Crystal; Space group; Functional; Remark; TO(Γ) frequency [cm^-1]; expt.
BaFe12O19; P63/mmc; r2SCAN+rVV10; the highest polar mode's; 667; -
B2 cesium bromide; -; MS2; -; 65.7; zone-centre TO phonon = 74 cm⁻¹ (CsCl structure, 300 K, inelastic neutron scattering)
zinc-blende InSb; F-43m; PBE+D3; -; 174; zone-centre TO phonon = 22.6 meV (300 K)